Computed values

compound; space group; system; functional; remark; result
γ-SnF2; -; -; r²SCAN; -; "NLO coefficient d_powder 0.00 pm/V; maximum SHG coefficient d for parallel pump and harmonic polarizations 0.00 pm/V"
tetragonal LaCoPO; P4/nmm; -; r²SCAN; -; "ε1 at 633 nm 2.2; ε2 at 633 nm 9.6"
orthorhombic K2MnSe2; Ibam; -; Boltzmann equation in r2SCAN; without scattering by spins; "lattice thermal conductivity anisotropy κ_max/κ_min at 300 K (r2SCAN) 2.28; lowest directional κL at 300 K (r2SCAN) 0.76 W/m·K; Tr(κL)/3 at 300 K from DFT (r2SCAN) and the Boltzmann transport equation 1.20 W/m·K"
hexagonal YNbN2; P6_3/mmc; p-type transport; r2SCAN+SOC; The undoped crystal's own electrons and holes change the coefficient by 10 μV/K or more up to 10¹⁸ per cm³ at 300 K, up to 10¹⁹ at 600 K and up to 10²⁰ at 900 K, and the second set's often at heavier doping and lower temperature too. Those values hang on the gap, and on giving electrons and holes the same relaxation time. r2SCAN usually makes a gap too narrow. HSE06 gives these bands a gap of 0.35 eV; "S at carrier concentration 1e+19 cm⁻³ and T = 900 K 30 μV/K; S at carrier concentration 1e+20 cm⁻³ and T = 900 K 97 μV/K"
trigonal Ba2SrGa2; P-3m1; -; MACE-MPA-0 (machine-learned potential); -; "Voigt–Reuss–Hill shear modulus 10.04 GPa; Hill-averaged Young's modulus 24.65 GPa; single-crystal elastic constant C11 35.64 GPa; single-crystal elastic constant C12 15.13 GPa; single-crystal elastic constant C13 7.75 GPa; single-crystal elastic constant C33 16.53 GPa"
orthorhombic PuCo2Si2; Fmmm; +2.25% uniaxial strain along [100]; WC; -; "density of states within about 0.4 eV of the Fermi energy 1.733 states/eV per atom; maximum local spin moment 4.660 μ_B"
elpasolite Cs2KCeF6; -; -; r2SCAN+U shifted to the HSE06 gap; -; "long-wavelength limit of the optical refractive index n∞ 1.47; electronic dielectric constant 2.17; refractive index at 589 nm 1.48; constringence 75; direct absorption onset at α = 1 μm⁻¹ 5.21 eV; calculated energy difference ΔE (absorption onset minus band gap) 1.52 eV"
tetragonal ZnSb2O6; P4_2/mnm; -; r2SCAN shifted to the HSE06 gap; -; "long-wavelength limit of the optical refractive index n∞ 1.97; electronic dielectric constant 3.86; refractive index at 589 nm 2.01; double refraction at long wavelengths 0.080; 589 nm birefringence 0.075; constringence 29"
Au2Cl3; Fdd2; -; r2SCAN+rVV10; -; "energy above hull (E_hull) 85 meV atom⁻¹; cohesive energy 2.61 eV atom⁻¹; mass per unit volume 6.93 g/cm3; ΔHf (incl. SOC) -0.288 eV atom⁻¹"
hexagonal EuAuAs(11-20) surface; P6_3/mmc; 4.4 Å film; HISS; -; total magnetic moment per atom 2.33 μB per atom
triclinic C11H18Cl2N4OPdS; P-1; -; r2SCAN+rVV10; -; "avg. Bader vol. (N) 11.1 Å³; avg. Bader vol. (H) 6.0 Å³; avg. Bader vol. (Pd) 21.3 Å³; avg. Bader vol. (C) 10.0 Å³; avg. Bader vol. (O) 17.3 Å³; avg. Bader vol. (S) 17.1 Å³"
La3Ga4Si4; C2/m; -; r²SCAN; -; density of states at the Fermi level 0.36 per eV per atom